DFT results

Formula; Symmetry; Theory; Result
orthorhombic CaCo2Ga3; Cmcm; DFT (r2SCAN); "lattice vibrational free energy at 50 K 31 meV per atom; lattice vibrational free energy at 100 K 28 meV per atom; lattice vibrational free energy at 200 K 10 meV per atom; lattice vibrational free energy at 298 K -19 meV per atom; lattice vibrational free energy at 600 K -150 meV per atom; lattice vibrational free energy at 1000 K -384 meV per atom"
tetragonal CsAg7S4; P4/n; r2SCAN + SOC; "valence-band spin-splitting energy 0.00 meV; spin-splitting coefficient α_VB 0.00 eV Å; conduction-band spin splitting 0.00 meV; linear spin-splitting coefficient of the conduction band 0.00 eV Å"
triclinic BaCr2SnS5; P-1; DFT (r2SCAN); calculated band-gap energy 1.42 eV
Ag3CuSi2Te6; P-1; r2SCAN's bands fitted to HSE06's (with spin-orbit coupling); band gap used in the calculation (HSE06 with spin-orbit coupling) 1.15 eV